Simulation summary

Formula, Space group, Method, Lowest optical phonon at the zone centre (negative if imaginary) [cm⁻¹], Mean linear thermal expansion coefficient at 300 K [10⁻⁶/K], Mean Grüneisen parameter at 300 K, Heat capacity at constant pressure at 300 K [J/(mol K)], Entropy at 298.15 K [J/(mol K)]
HfZrB4, Pmmm, DFT-r2SCAN, 198.3, 4.828, 1.378, 96.84, 77.46
W3Ta, P4/mmm, DFT-PBEsol, 146.8, 4.512, 1.625, 96.52, 132.32
ScPtSn, F-43m, DFT-r2SCAN, 135.2, 9.129, 1.739, 74.28, 112.56
RhB, P63/mmc, DFT-r2SCAN, 211.5, 7.633, 2.041, 40.34, 39.86
AlGa3P3As, Pm, PET-OMAD-S (machine-learned potential), 59.05, 5.508, 0.711, 176.88, 218.00
LaAgOS, P4/nmm, PET-OMAD-S (machine-learned potential), 54.06, 4.864, 0.553, 92.52, 140.64
Sc2TiB6, P6/mmm, PET-OMAD-S (machine-learned potential), 295.3, 5.478, 1.162, 142.29, 95.22
TaRhPt2, P4/mmm, PET-OMAD-S (machine-learned potential), 100.1, 9.255, 2.749, 98.44, 149.56
ZrPtSi, Pnma, DFT-PBEsol, 80.58, 7.507, 1.937, 68.40, 86.79
MoAsP, C2/m, DFT-r2SCAN, 152.3, 7.950, 1.610, 68.85, 77.31
defect chalcopyrite CdAl2Te4, I-4, DFT-PBEsol, 50.26, 8.330, 0.611, 165.27, 284.90
InAlBP3, Pmn21, DFT-PBEsol, 58.13, 3.589, 0.533, 120.84, 133.74